## CaCu8Zn4 (I4/mmm, No. 139)
r2SCAN meta-GGA results
imaginary part of the interband dielectric function at 0.5 eV: 107
imaginary part of the interband dielectric function at 0.75 eV: 63
imaginary part of the interband dielectric function at 1 eV: 43
imaginary part of the interband dielectric function at 1.25 eV: 29
imaginary part of the interband dielectric function at 1.5 eV: 22
imaginary part of the interband dielectric function at 2 eV: 11

## ZrTaIr2 (Pmma, No. 51)
r2SCAN meta-GGA results
imaginary part of the interband dielectric function at 3 eV: 19
imaginary part of the interband dielectric function at 5 eV: 14

## molybdenum hemicarbide (Pnnm, No. 58)
r2SCAN meta-GGA results
imaginary part of the interband dielectric function at 3 eV: 21
imaginary part of the interband dielectric function at 5 eV: 12

## Ba2Pd2Ga3 (C2/m)
r2SCAN meta-GGA results
imaginary part of the interband dielectric function at 0.5 eV: 58
imaginary part of the interband dielectric function at 0.75 eV: 40
imaginary part of the interband dielectric function at 1 eV: 29
imaginary part of the interband dielectric function at 1.25 eV: 21
imaginary part of the interband dielectric function at 1.5 eV: 17
imaginary part of the interband dielectric function at 2 eV: 14